Computed values

With PBEsol0, we obtain for orthorhombic Ga₃AlNP₃ [Pmm2] an average volume per atom of 17.4 Å³/atom.
With r2SCAN meta-GGA, we obtain for monoclinic BaGe₆ [P2₁/m] an electronic DOS in a window of about ±0.4 eV centered on the Fermi energy of 0.293 states/eV per atom.
With r2SCAN meta-GGA, we obtain for orthorhombic Pt₃As₂ [Ibam] a N(E_F) including spin-orbit coupling of 0.28 per eV per atom.
Calculations on PbSeO4 [I41/a] with r2SCAN meta-GGA yield a Se–O nearest-neighbor distance of 1.65 Å and a Pb–O nearest-neighbor distance of 2.62 Å.
With r2SCAN meta-GGA, we obtain for Ba2PdZn4Ga3 [P-4m2] a principal component of the electric field gradient at the barium site of -2.56 ×10²¹ V/m², a (V_xx − V_yy)/V_zz at the Ba site of 0.80, a Ba NQCC (absolute value) of 14.6 MHz, a highest NQR transition frequency for Ba of 8.03 MHz, a principal component of the electric field gradient at the palladium site of 7.70 ×10²¹ V/m² and a (V_xx − V_yy)/V_zz at the Pd site of 0.00.
Calculations on monoclinic YBiO₄ [P2/c] with r²SCAN + spin-orbit coupling (remark: The undoped crystal's own electrons and holes change the coefficient by 10 μV/K or more up to 10¹⁸ per cm³ at 900 K, and the second set's often at heavier doping and lower temperature too. Those values hang on the gap, and on giving electrons and holes the same relaxation time. r2SCAN usually makes a gap too narrow. HSE06 gives these bands a gap of 2.20 eV) yield a n_i(900 K) of 1e+17 cm^-3.
Calculations on tetragonal Ba₂Mg₄Sn₃Ge [P-4m2] with r2SCAN meta-GGA yield an unscreened Drude plasma energy of 4.16 eV, a lowest bare plasma energy over all polarisations of 0.67 eV, a lowest volume plasmon energy E_p of 11.19 eV, a total solar absorptance of an opaque surface of 49 %, a luminous transmittance of a 10 nm thick film of 25 % and a hyperbolic bandwidth of 0.96 eV.
Calculations on triclinic MgGaSn [P-1] with r2SCAN meta-GGA yield an average atomic basin volume of magnesium from Bader analysis of 7.5 Å^3, an average atomic basin volume of gallium from Bader analysis of 27.2 Å^3 and an average atomic basin volume of tin from Bader analysis of 33.3 Å^3.
Calculations on Cs4In2S5 [P-1] with r²SCAN+rVV10 yield a stiffness coefficient c11 of 28.4 GPa, a stiffness coefficient c12 of 15.4 GPa, a stiffness coefficient c13 of 15.2 GPa, a stiffness coefficient c22 of 35.2 GPa, a stiffness coefficient c23 of 13.1 GPa and a stiffness coefficient c33 of 40.9 GPa.
With HSE06 hybrid DFT, we obtain for the (100) orthorhombic Cu₂ZnGeSe₂S₂ surface [Fmm2] (a half-occupied layer of Cu₂S₂ termination above ZnGeSe₂, from the bulk band edges) an E_vac − E_VBM of 5.93 eV.
Calculations on the (111) surface of CrB-type VB [Cmcm] with GGA-PBEsol yield a work function of 4.68 eV.
As measured, CrO2 (P42/mnm) has a saturation magnetisation of 0.628 T (approximate value). With r²SCAN+U, we obtain for monoclinic CrO₂ [C2/m] a J_s of 0.78 T and a spin polarisation at the Fermi level of 100 %.
Calculations on cubic NbRuCu₄ [F-43m] with GGA-PBEsol yield an electronic DOS in a window of about ±0.2 eV centered on the Fermi energy of 0.593 states/eV per atom, a shear modulus (VRH average) of 86.45 GPa, an aggregate Young's modulus Y (VRH) of 229.0 GPa, a second-order elastic constant C11 of 360.0 GPa, a second-order elastic constant C12 of 146.2 GPa and a second-order elastic constant C44 of 74.98 GPa.
Calculations on cubic Ba₂Ca₆Pt [Fm-3m] with r2SCAN meta-GGA yield an abs. cross section per particle volume (small sphere in water, 400–700 nm) of 51 μm²/μm³ and an abs. cross section per particle volume (small sphere in water, 700–1350 nm) of 9.5 μm²/μm³.
With r²SCAN+rVV10, we obtain for tetragonal AgAu₂GaTe₄ [I-42m] an average partial charge on silver by Bader partitioning of 0.11 e, an average partial charge on gold by Bader partitioning of -0.25 e, an average partial charge on gallium by Bader partitioning of 0.64 e and an average partial charge on tellurium by Bader partitioning of -0.06 e.
With r2SCAN meta-GGA, we obtain for monoclinic Tb₄Mg₃Co₂ [P2/m] a stiffness coefficient c46 of -3.2 GPa.